When EuZnAsH (space group P3m1) is calculated with r2SCAN, the electron density of states mass is 0.39 m_e, the effective density of conduction states at 300 K is 6e+18 per cm³, the distance to the next conduction band of its spin is 1.82 eV, the distance to the conduction bottom of the other spin is 0.03 eV, the hole mass is 0.93 m_e and the hole density of states mass is 0.52 m_e.